DFT results

HSE06 gives CaMg5Se6 [P31m] (remark: doubtful: the cell and its end members may not have kept one structure) a ΔE_mix vs. P63mc MgSe and P63mc CaSe of 29.96 meV/atom.